Simulation summary

Crystal & Symmetry & Theory & Result & measured \\
\hline
Zr2At3Cl3 & Amm2 & r²SCAN+rVV10 & conduction-band density-of-states effective mass 3.5 m_0; conduction band effective density of states Nc at 300 K 1.6e+20 cm⁻³; spacing of the two lowest CBs 0.18 eV; effective mass of holes 0.27 m_0; effective hole mass for density of states calculations 2.2 m_0; 300 K effective density of valence-band states NV 8.3e+19 cm⁻³ & - \\
C6H8Mn3O10P2 & P21/c & r²SCAN+rVV10 & conduction-band density-of-states effective mass 0.91 m_0; conduction band effective density of states Nc at 300 K 2.2e+19 cm⁻³; CB1–CB2 separation within the CBM spin channel 0.54 eV; separation between the spin-up and spin-down conduction band minima 0.11 eV; effective mass of holes 3.9 m_0; effective hole mass for density of states calculations 5.9 m_0 & - \\
SnV4O12 & C2 & DFT (r2SCAN) & conduction-band density-of-states effective mass 12 m_0; conduction band effective density of states Nc at 300 K 1.1e+21 cm⁻³; spacing of the two lowest CBs 0.02 eV; effective mass of holes 8.9 m_0; effective hole mass for density of states calculations 7.5 m_0; 300 K effective density of valence-band states NV 5.1e+20 cm⁻³ & - \\
SiSeS & Ima2 & r²SCAN+rVV10 & conduction-band density-of-states effective mass 1.5 m_0; conduction band effective density of states Nc at 300 K 4.4e+19 cm⁻³; spacing of the two lowest CBs 1.13 eV; effective mass of holes 1.8 m_0; effective hole mass for density of states calculations 3.3 m_0; 300 K effective density of valence-band states NV 1.5e+20 cm⁻³ & - \\
ZnTe (zinc telluride) & P-3m1 & r²SCAN+rVV10 & conduction-band density-of-states effective mass 0.39 m_0; conduction band effective density of states Nc at 300 K 6.1e+18 cm⁻³; spacing of the two lowest CBs 1.13 eV; effective mass of holes 0.79 m_0; effective hole mass for density of states calculations 1.4 m_0; 300 K effective density of valence-band states NV 4e+19 cm⁻³ & ZnTe (zincblende, F-43m): hole mass 0.6 m_e \\
WMo3Se2S6 & P-6m2 & r²SCAN+rVV10 & conduction-band density-of-states effective mass 2.0 m_0; conduction band effective density of states Nc at 300 K 7.3e+19 cm⁻³; spacing of the two lowest CBs 0.00 eV; effective mass of holes 0.92 m_0; effective hole mass for density of states calculations 0.83 m_0; 300 K effective density of valence-band states NV 1.9e+19 cm⁻³ & - \\
CdZnO2 & Cmc21 & DFT (r2SCAN) & conduction-band density-of-states effective mass 0.11 m_0; conduction band effective density of states Nc at 300 K 9.5e+17 cm⁻³; effective mass of holes 1.1 m_0; effective hole mass for density of states calculations 1.9 m_0; 300 K effective density of valence-band states NV 6.7e+19 cm⁻³; splitting of the top two valence bands 0.04 eV & - \\
Cs2LiVO4 & Cmc21 & DFT (r2SCAN) & conduction-band density-of-states effective mass 9.0 m_0; conduction band effective density of states Nc at 300 K 6.7e+20 cm⁻³; spacing of the two lowest CBs 0.00 eV; effective mass of holes 7.4 m_0; effective hole mass for density of states calculations 13 m_0; 300 K effective density of valence-band states NV 1.1e+21 cm⁻³ & - \\
Ca8Fe5Al3O20 & P1 & r²SCAN+U & conduction-band density-of-states effective mass 20 m_0; conduction band effective density of states Nc at 300 K 2.3e+21 cm⁻³; CB1–CB2 separation within the CBM spin channel 0.01 eV; effective mass of holes 2.8 m_0; effective hole mass for density of states calculations 5.6 m_0; 300 K effective density of valence-band states NV 3.3e+20 cm⁻³ & - \\
Cs2Se & Pnma & r²SCAN+rVV10 & conduction-band density-of-states effective mass 0.30 m_0; conduction band effective density of states Nc at 300 K 4.2e+18 cm⁻³; spacing of the two lowest CBs 0.32 eV; effective mass of holes 2.3 m_0; effective hole mass for density of states calculations 3.8 m_0; 300 K effective density of valence-band states NV 1.9e+20 cm⁻³ & - \\
Cs3AlSb2 & Ibam & r²SCAN+rVV10 & conduction-band density-of-states effective mass 0.24 m_0; conduction band effective density of states Nc at 300 K 2.9e+18 cm⁻³; spacing of the two lowest CBs 0.58 eV; effective mass of holes 0.87 m_0; effective hole mass for density of states calculations 1.5 m_0; 300 K effective density of valence-band states NV 4.7e+19 cm⁻³ & - \\
ErCmS3 & Cmcm & DFT (r2SCAN) & conduction-band density-of-states effective mass 0.60 m_0; conduction band effective density of states Nc at 300 K 1.2e+19 cm⁻³; CB1–CB2 separation within the CBM spin channel 0.63 eV; effective mass of holes 0.73 m_0; effective hole mass for density of states calculations 0.87 m_0; 300 K effective density of valence-band states NV 2e+19 cm⁻³ & - \\